{"compound": "AgBiS2", "space_group": "R-3m", "system": "holes", "method": "HSE06+SOC", "S at carrier concentration 1e+18 cm⁻³ and T = 600 K [μV K⁻¹]": 658, "S at carrier concentration 1e+19 cm⁻³ and T = 600 K [μV K⁻¹]": 484, "S at carrier concentration 1e+20 cm⁻³ and T = 600 K [μV K⁻¹]": 292, "S at carrier concentration 1e+21 cm⁻³ and T = 600 K [μV K⁻¹]": 125}
{"compound": "C6H4CuN5", "space_group": "P-1, triclinic", "system": "electrons", "method": "HSE06+SOC", "remark": "The electrons are so heavy that they may hop rather than move in bands, which the calculation assumes", "S at carrier concentration 1e+18 cm⁻³ and T = 600 K [μV K⁻¹]": -770, "S at carrier concentration 1e+19 cm⁻³ and T = 600 K [μV K⁻¹]": -571, "S at carrier concentration 1e+20 cm⁻³ and T = 600 K [μV K⁻¹]": -373, "S at carrier concentration 1e+21 cm⁻³ and T = 600 K [μV K⁻¹]": -174}
{"compound": "Ge2Sb2Se5", "space_group": "P-3m1, trigonal", "system": "holes", "method": "HSE06+SOC", "S at carrier concentration 1e+20 cm⁻³ and T = 600 K [μV K⁻¹]": 55, "S at carrier concentration 1e+21 cm⁻³ and T = 600 K [μV K⁻¹]": 22}
{"compound": "BeCdSi2P4", "space_group": "I-4", "system": "electrons", "method": "HSE06+SOC", "S at carrier concentration 1e+18 cm⁻³ and T = 600 K [μV K⁻¹]": -610, "S at carrier concentration 1e+19 cm⁻³ and T = 600 K [μV K⁻¹]": -412, "S at carrier concentration 1e+20 cm⁻³ and T = 600 K [μV K⁻¹]": -222, "S at carrier concentration 1e+21 cm⁻³ and T = 600 K [μV K⁻¹]": -81}
{"compound": "H6K2N3Na", "space_group": "P42/m, tetragonal", "system": "electrons", "method": "r2SCAN+SOC", "S at carrier concentration 1e+18 cm⁻³ and T = 600 K [μV K⁻¹]": -492, "S at carrier concentration 1e+19 cm⁻³ and T = 600 K [μV K⁻¹]": -296, "S at carrier concentration 1e+20 cm⁻³ and T = 600 K [μV K⁻¹]": -125}
{"compound": "double perovskite Ca2InO6Sb", "system": "electrons", "method": "HSE06+SOC", "S at carrier concentration 1e+18 cm⁻³ and T = 600 K [μV K⁻¹]": -464, "S at carrier concentration 1e+19 cm⁻³ and T = 600 K [μV K⁻¹]": -270, "S at carrier concentration 1e+20 cm⁻³ and T = 600 K [μV K⁻¹]": -104}
{"compound": "indium niobate", "space_group": "Pnc2, orthorhombic", "system": "electrons", "method": "r2SCAN+SOC", "S at carrier concentration 1e+18 cm⁻³ and T = 600 K [μV K⁻¹]": -808, "S at carrier concentration 1e+19 cm⁻³ and T = 600 K [μV K⁻¹]": -610, "S at carrier concentration 1e+20 cm⁻³ and T = 600 K [μV K⁻¹]": -411, "S at carrier concentration 1e+21 cm⁻³ and T = 600 K [μV K⁻¹]": -214}
{"compound": "SbOF3", "space_group": "P-1", "system": "electrons", "method": "HSE06+SOC", "S at carrier concentration 1e+18 cm⁻³ and T = 600 K [μV K⁻¹]": -537, "S at carrier concentration 1e+19 cm⁻³ and T = 600 K [μV K⁻¹]": -340, "S at carrier concentration 1e+20 cm⁻³ and T = 600 K [μV K⁻¹]": -158, "S at carrier concentration 1e+21 cm⁻³ and T = 600 K [μV K⁻¹]": -44}
{"compound": "ordered Mg0.75Zn0.25Te", "space_group": "P-43m, cubic", "system": "electrons", "method": "HSE06+SOC", "S at carrier concentration 1e+18 cm⁻³ and T = 600 K [μV K⁻¹]": -431, "S at carrier concentration 1e+19 cm⁻³ and T = 600 K [μV K⁻¹]": -243, "S at carrier concentration 1e+20 cm⁻³ and T = 600 K [μV K⁻¹]": -95}
{"compound": "CaNb2F12", "space_group": "C2", "system": "electrons", "method": "HSE06+SOC", "remark": "The electrons are so heavy that they may hop rather than move in bands, which the calculation assumes", "S at carrier concentration 1e+18 cm⁻³ and T = 600 K [μV K⁻¹]": -852, "S at carrier concentration 1e+19 cm⁻³ and T = 600 K [μV K⁻¹]": -653, "S at carrier concentration 1e+20 cm⁻³ and T = 600 K [μV K⁻¹]": -455, "S at carrier concentration 1e+21 cm⁻³ and T = 600 K [μV K⁻¹]": -257}
{"compound": "O5TeZr", "space_group": "C2/c, monoclinic", "system": "holes", "method": "HSE06+SOC", "S at carrier concentration 1e+18 cm⁻³ and T = 600 K [μV K⁻¹]": 688, "S at carrier concentration 1e+19 cm⁻³ and T = 600 K [μV K⁻¹]": 490, "S at carrier concentration 1e+20 cm⁻³ and T = 600 K [μV K⁻¹]": 295, "S at carrier concentration 1e+21 cm⁻³ and T = 600 K [μV K⁻¹]": 129}
{"compound": "AsCa3N", "space_group": "Pnma, orthorhombic", "system": "electrons", "method": "r2SCAN+SOC", "S at carrier concentration 1e+18 cm⁻³ and T = 600 K [μV K⁻¹]": -547, "S at carrier concentration 1e+19 cm⁻³ and T = 600 K [μV K⁻¹]": -351, "S at carrier concentration 1e+20 cm⁻³ and T = 600 K [μV K⁻¹]": -171, "S at carrier concentration 1e+21 cm⁻³ and T = 600 K [μV K⁻¹]": -53}
{"compound": "AlBiF6", "space_group": "R-3, rhombohedral", "system": "electrons", "method": "r2SCAN+SOC", "remark": "The electrons are so heavy that they may hop rather than move in bands, which the calculation assumes", "S at carrier concentration 1e+18 cm⁻³ and T = 600 K [μV K⁻¹]": -821, "S at carrier concentration 1e+19 cm⁻³ and T = 600 K [μV K⁻¹]": -623, "S at carrier concentration 1e+20 cm⁻³ and T = 600 K [μV K⁻¹]": -424, "S at carrier concentration 1e+21 cm⁻³ and T = 600 K [μV K⁻¹]": -223}
{"compound": "AsLuPd", "space_group": "P-62m, hexagonal", "system": "electrons", "method": "r2SCAN+SOC", "remark": "The undoped crystal's own electrons and holes change the coefficient by 10 μV/K or more up to 10²⁰ per cm³ at 300 K, up to 10²¹ at 600 K and up to 10²¹ at 900 K, and the second set's often at heavier doping and lower temperature too. Those values hang on the overlap, and on giving electrons and holes the same relaxation time. r2SCAN can close a real gap. HSE06 gives these bands no gap", "S at carrier concentration 1e+18 cm⁻³ and T = 600 K [μV K⁻¹]": -1, "S at carrier concentration 1e+19 cm⁻³ and T = 600 K [μV K⁻¹]": -2, "S at carrier concentration 1e+20 cm⁻³ and T = 600 K [μV K⁻¹]": -8, "S at carrier concentration 1e+21 cm⁻³ and T = 600 K [μV K⁻¹]": -43}
{"compound": "La3Mg2O14Sb3", "space_group": "R-3m, rhombohedral", "system": "electrons", "method": "HSE06+SOC", "S at carrier concentration 1e+18 cm⁻³ and T = 600 K [μV K⁻¹]": -468, "S at carrier concentration 1e+19 cm⁻³ and T = 600 K [μV K⁻¹]": -274, "S at carrier concentration 1e+20 cm⁻³ and T = 600 K [μV K⁻¹]": -107}
{"compound": "O6TeW", "space_group": "R-3, rhombohedral", "system": "electrons", "method": "HSE06+SOC", "S at carrier concentration 1e+18 cm⁻³ and T = 600 K [μV K⁻¹]": -610, "S at carrier concentration 1e+19 cm⁻³ and T = 600 K [μV K⁻¹]": -412, "S at carrier concentration 1e+20 cm⁻³ and T = 600 K [μV K⁻¹]": -221, "S at carrier concentration 1e+21 cm⁻³ and T = 600 K [μV K⁻¹]": -75}